r2SCAN+rVV10 gives rhombohedral CuGeAsTe (0001) [#160] (Cu-terminated, with Te beneath) a work function of 3.95 eV. DFT-PBEsol gives rhombohedral Nb3N2 (10-11) [#167] (8.7-Å-thick slab) a work function of 3.35 eV.